When CaAgGaF6 (space group P-31c) is calculated with r²SCAN, the Vzz(Ga) is 1.47 ×10²¹ V/m², the EFG asymmetry parameter η at the Ga site is 0.00, the Ga quadrupolar coupling constant CQ (absolute value) is 6.06 MHz, the highest Ga NQR frequency is 3.03 MHz, the Vzz(F) is 8.43 ×10²¹ V/m² and the EFG asymmetry parameter η at the F site is 0.42.
We ran r2SCAN+rVV10 on AuS (space group C2/m) and found that its Vzz(S) is -7.50 ×10²¹ V/m², its EFG asymmetry parameter η at the S site is 0.17, its S quadrupolar coupling constant CQ (absolute value) is 12.6 MHz and its highest S NQR frequency is 6.33 MHz.
We ran r²SCAN on MoHf4S (space group C2/m) and found that its Vzz(Mo) is 12.8 ×10²¹ V/m², its EFG asymmetry parameter η at the Mo site is 0.89, its Mo quadrupolar coupling constant CQ (absolute value) is 6.81 MHz, its highest Mo NQR frequency is 1.83 MHz, its Vzz(S) is -2.85 ×10²¹ V/m² and its EFG asymmetry parameter η at the S site is 0.48.
When Rh6NaSi4 (space group P-6m2) is calculated with r²SCAN, the Vzz(Na) is -0.39 ×10²¹ V/m², the EFG asymmetry parameter η at the Na site is 0.00, the Na quadrupolar coupling constant CQ (absolute value) is 0.987 MHz and the highest Na NQR frequency is 0.493 MHz.
When Mg8Rh2Ag (space group Cmmm) is calculated with r²SCAN, the Vzz(Rh) is -2.15 ×10²¹ V/m², the EFG asymmetry parameter η at the Rh site is 0.09, the Vzz(Ag) is -3.79 ×10²¹ V/m² and the EFG asymmetry parameter η at the Ag site is 0.91.
We ran r²SCAN on GaHf4AsN2 (space group P-6m2) and found that its Vzz(Ga) is -15.4 ×10²¹ V/m², its EFG asymmetry parameter η at the Ga site is 0.00, its Ga quadrupolar coupling constant CQ (absolute value) is 63.7 MHz, its highest Ga NQR frequency is 31.8 MHz, its Vzz(As) is 2.33 ×10²¹ V/m² and its EFG asymmetry parameter η at the As site is 0.00.
When ordered Hf0.5Zr2.5C2 (space group C2/m) is calculated with r²SCAN, the Vzz(Hf) is -3.83 ×10²¹ V/m², the EFG asymmetry parameter η at the Hf site is 0.63, the Hf quadrupolar coupling constant CQ (absolute value) is 312 MHz and the highest Hf NQR frequency is 64.1 MHz.
We ran r²SCAN on SnPt7Ge2 (space group I4/mmm) and found that its Vzz(Sn) is 0.09 ×10²¹ V/m² and its EFG asymmetry parameter η at the Sn site is 0.00.
We ran r2SCAN+rVV10 on TaTe2 (space group C2/m) and found that its Vzz(Ta) is -29.7 ×10²¹ V/m², its EFG asymmetry parameter η at the Ta site is 0.45, its Ta quadrupolar coupling constant CQ (absolute value) is 2275 MHz and its highest Ta NQR frequency is 478 MHz.
When V2TiNa2O6 (space group C2/m) is calculated with r2SCAN+U, the Vzz(Na) is -1.10 ×10²¹ V/m², the EFG asymmetry parameter η at the Na site is 0.04, the Na quadrupolar coupling constant CQ (absolute value) is 2.76 MHz, the highest Na NQR frequency is 1.38 MHz, the Vzz(Ti) is 2.16 ×10²¹ V/m² and the EFG asymmetry parameter η at the Ti site is 0.41.
When TcCs5O4F2 (space group Amm2) is calculated with r2SCAN+rVV10, the Vzz(Tc) is -3.28 ×10²¹ V/m², the EFG asymmetry parameter η at the Tc site is 0.25, the Tc quadrupolar coupling constant CQ (absolute value) is 10.2 MHz, the highest Tc NQR frequency is 1.70 MHz, the Vzz(F) is 0.99 ×10²¹ V/m² and the EFG asymmetry parameter η at the F site is 0.43.
When InNi4Ca2As3 (space group P-4m2) is calculated with r²SCAN, the Vzz(Ca) is -1.06 ×10²¹ V/m², the EFG asymmetry parameter η at the Ca site is 0.80, the Ca quadrupolar coupling constant CQ (absolute value) is 1.05 MHz, the highest Ca NQR frequency is 0.210 MHz, the Vzz(In) is -14.8 ×10²¹ V/m² and the EFG asymmetry parameter η at the In site is 0.00.
We ran r²SCAN on Ta2YB6 (space group P6/mmm) and found that its Vzz(Y) is 1.69 ×10²¹ V/m², its EFG asymmetry parameter η at the Y site is 0.00, its Vzz(Ta) is 13.0 ×10²¹ V/m², its EFG asymmetry parameter η at the Ta site is 0.00, its Ta quadrupolar coupling constant CQ (absolute value) is 996 MHz and its highest Ta NQR frequency is 213 MHz.
We ran r²SCAN on AlCuPdCa (space group R3m) and found that its Vzz(Al) is 4.32 ×10²¹ V/m², its EFG asymmetry parameter η at the Al site is 0.00, its Al quadrupolar coupling constant CQ (absolute value) is 15.3 MHz and its highest Al NQR frequency is 4.60 MHz.
We ran r²SCAN on Pb3V2O8 (space group P21/c) and found that its Vzz(V) is 2.62 ×10²¹ V/m², its EFG asymmetry parameter η at the V site is 0.42, its V quadrupolar coupling constant CQ (absolute value) is 3.29 MHz and its highest V NQR frequency is 0.693 MHz.
When Pd9Y2Ca (space group P4/mmm) is calculated with r²SCAN, the Vzz(Ca) is 0.03 ×10²¹ V/m², the Vzz(Y) is -0.11 ×10²¹ V/m² and the EFG asymmetry parameter η at the Y site is 0.00.